crystal; symmetry; functional; cell volume [Å³]; number of atoms in the cell
Mn₂IrRh₂PtAl₂; I4̄, no. 82; r²SCAN+rVV10; 438.6; 32